Within r2SCAN, Pt2 Ru3 V4 in C2/m is found to have a spin-wave bandwidth of 258 meV.
Sr2CeIrO6 in P21/c was studied in r2SCAN, where its spin-wave bandwidth equals 89 meV.